r2SCAN + spin-orbit coupling run on C8H14N4O4S2Zn (space group C2/c) finished: VB spin splitting = 0.00 meV, linear-in-k valence-band spin-splitting parameter = 0.00 eV Å, spin splitting ΔCB = 0.00 meV, spin-splitting coefficient α for conduction electrons = 0.00 eV Å
r2SCAN + spin-orbit coupling run on CsAg2I3 (space group Pnma) finished: VB spin splitting = 0.00 meV, linear-in-k valence-band spin-splitting parameter = 0.00 eV Å, spin splitting ΔCB = 0.00 meV, spin-splitting coefficient α for conduction electrons = 0.00 eV Å
r2SCAN + spin-orbit coupling run on tetradymite (Bi2Te2S) finished: VB spin splitting = 0.00 meV, linear-in-k valence-band spin-splitting parameter = 0.00 eV Å, spin splitting ΔCB = 0.00 meV, spin-splitting coefficient α for conduction electrons = 0.00 eV Å
r2SCAN + spin-orbit coupling run on Rb2AuTaS4 (space group Fddd) finished: VB spin splitting = 0.00 meV, linear-in-k valence-band spin-splitting parameter = 0.00 eV Å, spin splitting ΔCB = 0.00 meV, spin-splitting coefficient α for conduction electrons = 0.00 eV Å